Simulation summary

With r2SCAN+rVV10 shifted to the HSE06 gap, we obtain for C12H10N2S6 in P-1 a principal refractive index at 589 nm (39° from b) of 1.67, a refractive index at 589 nm for light polarized at 41° to a of 2.01 and an index of refraction at 589 nm for light polarized 33° from the c-axis of 2.31.
With PET-MAD-S 1.6 (machine-learned potential), we obtain for Cu2ZnBr2I2 in P1 a VRH shear modulus G of 12.16 GPa, a Young's modulus (Voigt–Reuss–Hill average) of 31.55 GPa, a Poisson's ratio (Hill) of 0.297, a longitudinal wave velocity of the polycrystalline aggregate of 2.875 km/s, a polycrystalline transverse sound velocity of 1.544 km/s and an elastic Debye temperature θ_D of 168.6 K.
Calculations on the 119Sn Mössbauer spectrum of In12Sn2Bi7 in P-6 with r2SCAN+rVV10 yield a mean IS (vs. CaSnO3 or SnO2) of 3.06 mm/s.
With r2SCAN with HSE06 band edges, we obtain for a Zr vacancy defect (Vac_Zr) in RhZrSb in F-43m an E(3-/4-) - E_VBM of 0.79 eV and an E_CBM - E(3-/4-) of 0.74 eV.
With r2SCAN, we obtain for PuCe2N3 in Immm a volume of 15.9 Å3/atom.
With LDA (VWN), we obtain for GaLuO3 in R32 an electron effective mass of 0.31 m_e.
Calculations on Ag2PdSr4 in C2/m with r2SCAN yield an absorption cross section per unit volume of a small sphere in water from 400 to 700 nm of 47 μm²/μm³ and an absorption cross section per unit volume of a small sphere in water from 700 to 1350 nm of 6.9 μm²/μm³.
Calculations on AuPd14Mn in P4/mmm with r2SCAN yield a magnetization of 0.43 T and an electron spin polarisation at ε_F of -46 %.
With r2SCAN+rVV10 with HSE06 band edges, we obtain for a S vacancy defect (Vac_S) in Cd5Se4S in P3m1 (Wyckoff position 1b at (1/3, 2/3, 0.02)) (remark: further charges may be stable) an E(2+/0) - E_VBM of 0.68 eV and an E_CBM - E(2+/0) of 0.89 eV.
With r2SCAN+rVV10 with HSE06 band edges, we obtain for a MAX-phase Ti2GaN(0001)/hexagonal AlN(0001)A stack, fit 2 (remark: this method failed a lab check: a barrier's change between two metals on one substrate) a Schottky barrier height for electrons of 2.61 eV and a Schottky barrier height for holes of 3.03 eV.
Calculations on Rh4MgLa2P3 in P-4m2 with r2SCAN yield a real part ε_1 of the complex permittivity for 633 nm light of 6.2 and an imaginary part of the relative permittivity at 633 nm of 15.
Calculations on CrHfAs in P-62m with r2SCAN yield a volume of 16.3 Å3/atom.
Calculations on SrCaMgGa7 in P-4m2 (2 + 2 superlattice) with r2SCAN yield a volume of 20.8 Å3/atom.
Calculations on AlFe2Zr2 in Cmmm with r2SCAN yield an avg. Im ε_inter for λ from 800 to 2500 nm of 34.
Calculations on HoCuO3 in Pnma (temperature: 300) with HSE06 yield a κ_L,c (300 K, BTE, HSE06) of 6.81 W/(m·K).
With r2SCAN+rVV10, we obtain for ZrBr2 in R3m a layer thickness between outermost atomic planes of 3.66 Å, a relaxation strain of the exfoliated layer of 0.0 %, an interlayer distance in the bulk crystal of 6.88 Å and a shortest distance between atoms in adjacent layers of 3.82 Å.
Calculations on NiPt2Nb in I4/mmm with HISS yield an elastic Debye temperature θ_D of 389.4 K.
Calculations on Cr2WV in Fm-3m with r2SCAN yield a CIE 1976 lightness of 82, an a* of -2, a b* of 2 and a CIE 1976 a,b chroma of 2.
With r2SCAN, we obtain for AgHg2GaTe4 in I-42m a magnetic moment of 0.00 μ_B/atom.
With r2SCAN, we obtain for Sn3As4 in P-43m (under 2 GPa pressure) a lattice parameter a of 5.733 Å, a mass density of 5.781 g/cc and a mean nearest-neighbor separation of 2.630 Å.
With r2SCAN, we obtain for Pd3GdAs2 in C2/m an elastic constant C46 of 0.0 GPa.
Calculations on Sn2CuMgBa in I-4m2 with r2SCAN yield an abs(C_Q) for Mg of 3.51 MHz, a Mg NQR frequency ν_NQR (highest line) of 1.05 MHz, a principal EFG component V_zz at the Cu site of -0.69 ×10²¹ V/m², an asymmetry parameter of the electric field gradient at Cu of 0.00, an abs(C_Q) for Cu of 3.65 MHz and a Cu NQR frequency ν_NQR (highest line) of 1.82 MHz.
Calculations on YOs2Si2 in I4/mmm with r2SCAN yield a root-mean-square displacement of Y along one axis at 298 K of 0.076 Å, a root-mean-square displacement of Os along one axis at 298 K of 0.057 Å and a root-mean-square displacement of Si along one axis at 298 K of 0.064 Å.
Calculations on AuRb3At2 in Immm with r2SCAN+rVV10 yield a Bader partial charge averaged over Rb sites of 0.80 e, a Bader partial charge averaged over Au sites of -0.81 e and a Bader partial charge averaged over At sites of -0.79 e.